Simulation summary

According to r2SCAN+U, KCa2CeBr8 in P2/m has a hull distance of 47 meV atom⁻¹ and a density ρ of 3.47 g/cc.
According to r2SCAN+U, BiMg₃₀MnO₃₂ in P4/mmm has a hull distance of 103 meV atom⁻¹, a density ρ of 4.01 g/cc and a formation energy E_f calculated with spin–orbit coupling (SOC) of -2.853 eV per atom.
According to r2SCAN, half-Heusler VCoSn has a hull distance of 11 meV atom⁻¹, an atomization energy per atom of 4.31 eV per atom, a density ρ of 7.94 g/cc and a formation energy E_f calculated with spin–orbit coupling (SOC) of -0.093 eV per atom.
According to r2SCAN+U, Ni₂Te₃O₈ in C2/c has a hull distance of 0.0 meV atom⁻¹, a density ρ of 5.64 g/cc and a formation energy E_f calculated with spin–orbit coupling (SOC) of -1.213 eV per atom.
At the r2SCAN level, neodymium hydroxysulfate in P2₁/c (remark: 4f levels left out) shows a hull distance of 0.0 meV atom⁻¹ and a density ρ of 4.64 g/cc.
According to r2SCAN+rVV10, C₂₂H₂₂O₄ in P1̄ has a hull distance of 182 meV atom⁻¹, an atomization energy per atom of 5.02 eV per atom and a density ρ of 1.39 g/cc.
According to r2SCAN+rVV10, HgZn2Cl6 in C2/c has a hull distance of 27 meV atom⁻¹, an atomization energy per atom of 2.53 eV per atom, a density ρ of 4.03 g/cc and a formation energy E_f calculated with spin–orbit coupling (SOC) of -1.201 eV per atom.
According to r2SCAN, Ca₂TiO(PO₄)₂ in Cc has a hull distance of 10 meV atom⁻¹, an atomization energy per atom of 6.00 eV per atom and a density ρ of 3.47 g/cc.